BaSrCaAg [P4mm]
functional: r²SCAN
electrons per atom (filled shells, Ba 5p): 6.0
band centre from the Fermi level (filled shells, Ba 5p): -14.46 eV
electrons per atom (filled shells, Ag 4d): 9.9
band centre from the Fermi level (filled shells, Ag 4d): -4.86 eV

CoNiAs4 [P2/m]
functional: r²SCAN
electrons per atom (filled shells, As 4p): 3.4
band centre from the Fermi level (filled shells, As 4p): -3.67 eV

PdCu6Au [P-6m2]
functional: r²SCAN
electrons per atom (filled shells, Pd 4d): 9.5
band centre from the Fermi level (filled shells, Pd 4d): -2.97 eV
electrons per atom (filled shells, Cu 3d): 9.8
band centre from the Fermi level (filled shells, Cu 3d): -2.65 eV
electrons per atom (filled shells, Au 5d): 9.7
band centre from the Fermi level (filled shells, Au 5d): -5.24 eV

Ba2YO4 [I4/mmm]
functional: r²SCAN
electrons per atom (filled shells, Ba 5p): 5.9
band centre from the Fermi level (filled shells, Ba 5p): -10.88 eV
electrons per atom (filled shells, Y 4d): 1.4
band centre from the Fermi level (filled shells, Y 4d): -1.97 eV
electrons per atom (filled shells, O 2p): 5.1
band centre from the Fermi level (filled shells, O 2p): -1.27 eV

Ba2PdZnAl6 [R-3m]
functional: r²SCAN
electrons per atom (filled shells, Ba 5p): 6.0
band centre from the Fermi level (filled shells, Ba 5p): -14.14 eV
electrons per atom (filled shells, Pd 4d): 9.4
band centre from the Fermi level (filled shells, Pd 4d): -4.61 eV
electrons per atom (filled shells, Zn 3d): 9.9
band centre from the Fermi level (filled shells, Zn 3d): -7.54 eV

SrIrIn3 [P21/m]
functional: r²SCAN
electrons per atom (filled shells, Ir 5d): 8.3
band centre from the Fermi level (filled shells, Ir 5d): -2.27 eV
electrons per atom (filled shells, In 5s): 1.2
band centre from the Fermi level (filled shells, In 5s): -5.53 eV
electrons per atom (filled shells, In 5p): 2.2
band centre from the Fermi level (filled shells, In 5p): -2.87 eV

UBi [Pm-3m]
functional: r2SCAN+rVV10
electrons per atom (filled shells, U 6d): 2.6
electrons per atom (filled shells, U 5f): 3.0
band centre from the Fermi level (filled shells, U 5f): -0.61 eV
electrons per atom (filled shells, Bi 6s): 1.5
band centre from the Fermi level (filled shells, Bi 6s): -10.84 eV
electrons per atom (filled shells, Bi 6p): 3.2

Nb4C2SbP [P-6m2]
functional: r²SCAN
electrons per atom (filled shells, Nb 4d): 4.2
band centre from the Fermi level (filled shells, Nb 4d): -3.62 eV
electrons per atom (filled shells, C 2p): 3.2
band centre from the Fermi level (filled shells, C 2p): -4.65 eV
electrons per atom (filled shells, Sb 5s): 1.5
band centre from the Fermi level (filled shells, Sb 5s): -10.28 eV

Ba5BiAs2 [I4/mcm]
functional: r2SCAN+rVV10
electrons per atom (filled shells, As 4s): 1.8
band centre from the Fermi level (filled shells, As 4s): -10.02 eV
electrons per atom (filled shells, As 4p): 5.0
band centre from the Fermi level (filled shells, As 4p): -2.11 eV

BaTi8O16 [P-1]
functional: r2SCAN+U
electrons per atom (filled shells, Ba 5p): 5.9
band centre from the valence band top (filled shells, Ba 5p): -13.40 eV
electrons per atom (filled shells, Ti 3d): 1.9
band centre from the valence band top (filled shells, Ti 3d): -5.49 eV
electrons per atom (filled shells, O 2p): 4.9
band centre from the valence band top (filled shells, O 2p): -5.00 eV

YCo3Ge2 [P6/mmm]
functional: r²SCAN
electrons per atom (filled shells, Y 4d): 2.2
band centre from the Fermi level (filled shells, Y 4d): -2.51 eV
electrons per atom (filled shells, Co 3d): 8.0
band centre from the Fermi level (filled shells, Co 3d): -1.59 eV
electrons per atom (filled shells, Ge 4s): 1.4
band centre from the Fermi level (filled shells, Ge 4s): -9.59 eV

Ba6RhPdAu [P-31c]
functional: r²SCAN
electrons per atom (filled shells, Au 5d): 9.9
band centre from the Fermi level (filled shells, Au 5d): -4.57 eV

NaBi2RhO6 [R3]
functional: r²SCAN
electrons per atom (filled shells, Bi 6s): 1.6
band centre from the valence band top (filled shells, Bi 6s): -9.20 eV
electrons per atom (filled shells, Bi 6p): 1.2
band centre from the valence band top (filled shells, Bi 6p): -4.86 eV
electrons per atom (filled shells, Rh 4d): 7.1
band centre from the valence band top (filled shells, Rh 4d): -2.90 eV

BaSrPt2As2 [P-3m1]
functional: r2SCAN+rVV10
electrons per atom (filled shells, Ba 5p): 6.0
band centre from the Fermi level (filled shells, Ba 5p): -13.23 eV
electrons per atom (filled shells, Pt 5d): 9.2
band centre from the Fermi level (filled shells, Pt 5d): -3.00 eV
electrons per atom (filled shells, As 4s): 1.7
band centre from the Fermi level (filled shells, As 4s): -11.06 eV

Ni5Cu7 [C2/m]
functional: r²SCAN
electrons per atom (filled shells, Ni 3d): 8.9
band centre from the Fermi level (filled shells, Ni 3d): -1.71 eV
electrons per atom (filled shells, Cu 3d): 9.8
band centre from the Fermi level (filled shells, Cu 3d): -3.00 eV

fergusonite YNbO4
functional: r²SCAN
electrons per atom (filled shells, Y 4d): 1.1
band centre from the valence band top (filled shells, Y 4d): -2.85 eV
electrons per atom (filled shells, Nb 4d): 2.6
band centre from the valence band top (filled shells, Nb 4d): -3.42 eV
electrons per atom (filled shells, O 2p): 4.9
band centre from the valence band top (filled shells, O 2p): -2.11 eV

Ba4Bi2As [C2/m]
functional: r2SCAN+rVV10
electrons per atom (filled shells, Ba 5p): 6.0
band centre from the valence band top (filled shells, Ba 5p): -14.08 eV
electrons per atom (filled shells, Bi 6s): 1.9
band centre from the valence band top (filled shells, Bi 6s): -10.15 eV
electrons per atom (filled shells, Bi 6p): 4.7
band centre from the valence band top (filled shells, Bi 6p): -1.64 eV

Cs2K2Au2O [C2/m]
functional: r²SCAN
electrons per atom (filled shells, O 2p): 5.4
band centre from the valence band top (filled shells, O 2p): -0.30 eV

Ag2FeCrO4 [P-3m1]
functional: r2SCAN+U
electrons per atom (filled shells, Ag 4d): 9.7
band centre from the valence band top (filled shells, Ag 4d): -3.55 eV
electrons per atom (filled shells, Fe 3d): 5.6
band centre from the valence band top (filled shells, Fe 3d): -6.48 eV
electrons per atom (filled shells, Cr 3d): 4.1
band centre from the valence band top (filled shells, Cr 3d): -2.41 eV

Hg2MnTe3 [P3m1]
functional: r2SCAN+rVV10
electrons per atom (filled shells, Te 5p): 4.9
band centre from the valence band top (filled shells, Te 5p): -2.42 eV

Sr3Mg3Al8 [Immm]
functional: r²SCAN
electrons per atom (filled shells, Al 3p): 2.6
band centre from the Fermi level (filled shells, Al 3p): -2.55 eV

UPtSn [F-43m]
functional: r²SCAN
electrons per atom (filled shells, U 6d): 2.8
band centre from the Fermi level (filled shells, U 6d): -2.76 eV
electrons per atom (filled shells, U 5f): 2.8
band centre from the Fermi level (filled shells, U 5f): -0.95 eV
electrons per atom (filled shells, Pt 5d): 8.7
band centre from the Fermi level (filled shells, Pt 5d): -3.86 eV

YIrGe2 [Immm]
functional: r²SCAN
electrons per atom (filled shells, Y 4d): 2.1
band centre from the Fermi level (filled shells, Y 4d): -2.86 eV
electrons per atom (filled shells, Ir 5d): 8.1
band centre from the Fermi level (filled shells, Ir 5d): -3.16 eV
electrons per atom (filled shells, Ge 4s): 1.4
band centre from the Fermi level (filled shells, Ge 4s): -9.07 eV

Y3InSe2 [Immm]
functional: r2SCAN+rVV10
electrons per atom (filled shells, Se 4p): 4.6
band centre from the Fermi level (filled shells, Se 4p): -4.66 eV